Calculated properties

Formula; Symmetry; Method; Result
In₃Al₂N₂As₃; R3m; DFT (r2SCAN); cell volume (hexagonal axes, Z = 3) 616.6 Å³
NaGeOsO₆; P312; DFT (r2SCAN); "cell volume 112.8 Å³; number of atoms in the cell 9"
TlAsO₂; Cc; DFT (r2SCAN); cell volume (Z = 4) 312.2 Å³
ZnMoN2; P63mc; DFT (r2SCAN); cell volume (Z = 2) 83.84 Å³
Co3NiGe8; C2; PET-OMat-S (machine-learned potential); cell volume (Z = 2) 354.3 Å³
CsNaTeCl₆; P312; r2SCAN+rVV10; "cell volume 314.2 Å³; number of formula units Z 1"
LiMgBeAlTe₄; I4̄; r2SCAN+rVV10; "cell volume 455.5 Å³; number of atoms in the cell 16; volume per atom 28.47 Å³"
GeSi₅C₅Sn; P3m1; rev-vdW-DF2; "cell volume 156.0 Å³; number of atoms in the cell 12"